Computed values

crystal, symmetry, functional, unit cell volume [Å³], number of atoms in the cell
Mn4FeIr, Cmmm, DFT-r2SCAN, 160.6, 12